Computed values

crystal  functional  E_form [eV/atom]
double perovskite LiLa2SbO6  r2SCAN  -2.9